* lithium nickel rhodium oxide Li2Ni3RhO8 (space group C2/m): r2SCAN+U V_zz(Li) -0.045 ×10²¹ V/m², η_Q(Li) 0.31, magnitude of C_Q(Li) 0.044 MHz, frequency of the uppermost Li NQR line 0.022 MHz, V_zz(Rh) -3.06 ×10²¹ V/m², η_Q(Rh) 0.17
* Mg4AgIn5 (space group P4/mmm): r2SCAN V_zz(Ag) -0.14 ×10²¹ V/m², η_Q(Ag) 0.00
* lanthanum gold telluride La5AuTe4 (space group I4/m): r2SCAN+rVV10 V_zz(Te) 3.71 ×10²¹ V/m², η_Q(Te) 0.95
* Ta-Ru-Rh-Pt compound TaRuRhPt (space group Pmmm): r2SCAN V_zz(Ta) -1.28 ×10²¹ V/m², magnitude of C_Q(Ta) 98.5 MHz, V_zz(Ru) -3.84 ×10²¹ V/m²
* CsNb6I11 (space group P6322): r2SCAN+rVV10 V_zz(Cs) 0.97 ×10²¹ V/m², η_Q(Cs) 0.10, magnitude of C_Q(Cs) 0.081 MHz, frequency of the uppermost Cs NQR line 0.017 MHz, V_zz(Nb) -9.77 ×10²¹ V/m², η_Q(Nb) 0.40
* BiSc3(BO3)4 (space group R32): r2SCAN V_zz(Bi) -12.5 ×10²¹ V/m², η_Q(Bi) 0.00, magnitude of C_Q(Bi) 128 MHz, frequency of the uppermost Bi NQR line 21.3 MHz, V_zz(Sc) -1.80 ×10²¹ V/m², η_Q(Sc) 0.04
* Cr-Mn-Ni compound CrMnNi2 (space group I4/mmm): r2SCAN V_zz(Cr) 0.06 ×10²¹ V/m², η_Q(Cr) 0.00, magnitude of C_Q(Cr) 0.206 MHz, frequency of the uppermost Cr NQR line 0.103 MHz, V_zz(Mn) -1.05 ×10²¹ V/m², η_Q(Mn) 0.00
* silver bismuth zirconium selenide Ag3Bi3ZrSe8 (space group R-3m): r2SCAN+rVV10 V_zz(Ag) -0.79 ×10²¹ V/m², η_Q(Ag) 0.23, V_zz(Bi) -3.42 ×10²¹ V/m², η_Q(Bi) 0.51, magnitude of C_Q(Bi) 34.9 MHz, frequency of the uppermost Bi NQR line 5.70 MHz
* C14H10N2OS (space group Pc): r2SCAN+rVV10 V_zz(O) 13.1 ×10²¹ V/m², η_Q(O) 0.38, magnitude of C_Q(O) 8.12 MHz, frequency of the uppermost O NQR line 2.37 MHz, V_zz(S) 16.7 ×10²¹ V/m², η_Q(S) 0.85
* BaGeO3 (space group P-62m): r2SCAN V_zz(Ba) -7.87 ×10²¹ V/m², η_Q(Ba) 0.15, magnitude of C_Q(Ba) 44.9 MHz, frequency of the uppermost Ba NQR line 22.5 MHz, V_zz(Ge) -14.1 ×10²¹ V/m², η_Q(Ge) 0.40
* thallium bismuth magnesium bromide TlBiMgBr6 (space group P-31c): r2SCAN+rVV10 V_zz(Tl) -1.32 ×10²¹ V/m², η_Q(Tl) 0.00, V_zz(Bi) 0.64 ×10²¹ V/m², η_Q(Bi) 0.00, magnitude of C_Q(Bi) 6.58 MHz, frequency of the uppermost Bi NQR line 1.10 MHz
* LaSc2NiRh2Sn3 (space group Amm2): r2SCAN V_zz(La) 1.84 ×10²¹ V/m², η_Q(La) 0.96, magnitude of C_Q(La) 9.15 MHz, frequency of the uppermost La NQR line 1.77 MHz, V_zz(Sc) 2.15 ×10²¹ V/m², η_Q(Sc) 0.10
* BaSrGe (space group P4/nmm): r2SCAN V_zz(Ba) 2.95 ×10²¹ V/m², η_Q(Ba) 0.00, magnitude of C_Q(Ba) 16.8 MHz, frequency of the uppermost Ba NQR line 8.42 MHz, V_zz(Sr) 0.23 ×10²¹ V/m², η_Q(Sr) 0.00
* RbMnSbSe3 (space group Cmc21): r2SCAN+rVV10 V_zz(Rb) 1.84 ×10²¹ V/m², η_Q(Rb) 0.38, magnitude of C_Q(Rb) 5.94 MHz, frequency of the uppermost Rb NQR line 3.04 MHz, V_zz(Mn) -2.84 ×10²¹ V/m², η_Q(Mn) 0.21
* CsC2N7O6 (space group P-1): r2SCAN V_zz(Cs) -3.70 ×10²¹ V/m², η_Q(Cs) 0.90, magnitude of C_Q(Cs) 0.307 MHz, frequency of the uppermost Cs NQR line 0.060 MHz
* La2C2Cl (space group C2/c): r2SCAN V_zz(La) 5.91 ×10²¹ V/m², η_Q(La) 0.94, magnitude of C_Q(La) 29.4 MHz, frequency of the uppermost La NQR line 5.70 MHz, V_zz(C) -3.65 ×10²¹ V/m², η_Q(C) 0.82